At the r2SCAN+rVV10 level, amorphous Hf89Zr11 oxide (remark: a learned potential made the glass) shows a density of 9.023 g/cm3, a tensile modulus of 148.822 GPa, a mean cation coordination number of 6.460, an average nearest-neighbor bond length of 2.111 Å and a formation energy E_f of -3.714 eV/atom.